First-principles data

* Zr2FeGa8 (space group P4/mmm): DFT (r2SCAN) convex hull distance ΔE_hull 19 meV atom⁻¹, crystal binding energy relative to isolated atoms 3.91 eV atom⁻¹, DOS at EF 0.46 per eV per atom, Sommerfeld constant without mass enhancement 11.9 mJ/(mol K²), calculated density 7.30 g/cm³